Simulation summary

Cd4Pd2GaAl intermetallic [P-6m2, hexagonal] / PBEsol / lowest zone-center optical phonon frequency (negative if imaginary) 65.48 cm^-1 / ab-plane electron-phonon resistivity at 300 K 6.415 μΩ cm / c-axis electron-phonon resistivity at 300 K 19.29 μΩ cm / EPC constant λ 0.268 / electronic MFP λ_e (T = 300 K) 17.30 nm